Calculated properties

According to GGA-PBEsol, Zn2Ge2Sb3P (C2, monoclinic) has a cell volume V of 411.2 Å³ and a number of formula units Z of 2.
At the GGA-PBEsol level, Ga8N3As4Sb (P3m1, trigonal) shows a unit cell volume of 301.6 Å³, a number of atoms in the cell of 16 and a volume per atom of 18.85 Å³.
At the HSE06+D3 level, TlGaO2(OH)F·H2O (Cmc21) shows a unit cell volume (40 atoms) of 398.8 Å³.
At the r²SCAN level, Li2Cu7NbV2Te12 (Cmm2, orthorhombic) shows a unit cell volume of 1299 Å³ and a number of atoms in the cell of 48.
According to r²SCAN, Pd2Zn2In (P4/mbm) has a unit cell volume (Z = 2) of 161.0 Å³ and a volume per atom of 16.10 Å³.
At the LDA level, RuPd2NiSi4 (Pm, monoclinic) shows a cell volume V of 106.3 Å³ and a number of atoms in the cell of 8.
At the HSE level, As4GeS8 (F-43m, cubic) shows a cell volume V of 1173 Å³ and a number of atoms in the cell of 52.
According to Stillinger-Weber (force field), Cd4ZnSe3S2 (C2, monoclinic) has a unit cell volume of 509.2 Å³ and a number of atoms in the cell of 20.
At the MACE-MPA-0 (machine-learned potential) level, In4BiSb3 (I4mm, tetragonal) shows a cell volume V of 500.9 Å³ and a number of atoms in the cell of 16.
According to PET-MAD-S 1.6 (machine-learned potential), Y3GeC (Pm-3m, cubic) has a conventional cell volume of 110.9 Å³, a number of formula units Z of 1 and a volume per atom of 22.18 Å³.
At the MACE-MPA-0 (machine-learned potential) level, Al2BPAs2 (P3m1, trigonal) shows a volume of the unit cell of 116.9 Å³ and a number of formula units Z of 1.
At the GGA-PBE level, SnGe7 (P-43m) shows a unit-cell volume of 203.2 Å³ and a number of atoms in the cell of 8.